Crystal & Space group & Theory & Remark & Total magnetic moment per atom [μB/atom] \\
\hline
NbTi$_{2}$Zr & Pmmn & PBE & - & 0.00 \\
Ca3SnSe4 & P4/mmm & r²SCAN+rVV10 & - & 0.00 \\
RaIBr & P-62m & r²SCAN+rVV10 & - & 0.00 \\
Na$_{2}$CsBN$_{2}$ & I4/mmm & r²SCAN & - & 0.00 \\
RhCo$_{2}$Ti & P4/mmm & r²SCAN & - & 0.70 \\
Th3P4-type Gd$_{3}$S$_{4}$ & - & r²SCAN & - & 0.00 \\
ZnNaAs & P4/nmm & r²SCAN & - & 0.00 \\
VPa$_{4}$S$_{5}$ & R$\bar{3}$m & r²SCAN & the magnetic order is undecided & 0.04 \\